ZrTiC (zirconium titanium carbide) (C2/m) was studied in r2SCAN meta-GGA, where its formation energy per atom equals -0.70 eV per atom.